DFT results

Calculations on Rb₂NpZrO₆ (Fm3̄m) with r2SCAN+U yield a unit cell volume of 596.0 Å³ and a number of formula units Z of 4.

With SevenNet-l3i5 (machine-learned potential), we obtain for In₂Al₂GaSb₄As (Imm2) a unit cell volume of 624.2 Å³ and a number of formula units Z of 2.

Calculations on ZrNi₂As₂ (I4/mmm) with DFT (LDA) yield a unit cell volume of 143.1 Å³ and a number of atoms in the cell of 10.

Calculations on L12 LaTl₃ with DFT-PBE yield a volume of the conventional unit cell of 118.0 Å³ and a number of formula units Z of 1.